orthorhombic CrMo3Fe2 [Amm2]
functional: MACE-MPA-0 (machine-learned potential)
unit-cell volume: 166.5 Å³
number of formula units Z: 2

tetragonal CdSnO2 [P4mm]
functional: rVV10
unit cell volume: 71.87 Å³
number of formula units Z: 1

cubic BiSbO3 [F-43m]
functional: r²SCAN+rVV10
unit cell volume (80 atoms): 1381 Å³

cubic In2Ti2O7 [Fd-3m]
functional: r2SCAN meta-GGA
unit cell volume (Z = 8): 983.0 Å³
volume per atom: 11.17 Å³